| Crystal | Symmetry | Functional | Result |
|---|---|---|---|
| L10 FeNi | - | DFT (r2SCAN) | mean linear CTE at 300 K 13.1 ppm/K; direction-averaged linear thermal expansivity at 300 K from a full quasi-harmonic calculation 14.6 ppm/K; electronic contribution to the thermal expansion coefficient 0.2 ppm/K; mean Gruneisen coefficient γ(300 K) 2.16; thermal pressure coefficient γ$_V$ at 300 K 7.5 MPa/K; zero-point volume expansion 0.59 % of volume |
| Ta-W compound Ta$_3$W | Immm | DFT (r2SCAN) | mean linear CTE at 300 K 5.5 ppm/K; average linear thermal expansion coefficient between 300 and 1000 K 5.7 ppm/K; direction-averaged linear thermal expansivity at 300 K from a full quasi-harmonic calculation 5.6 ppm/K; electronic contribution to the thermal expansion coefficient 0.1 ppm/K; mean Gruneisen coefficient γ(300 K) 1.56; thermal pressure coefficient γ$_V$ at 300 K 3.7 MPa/K |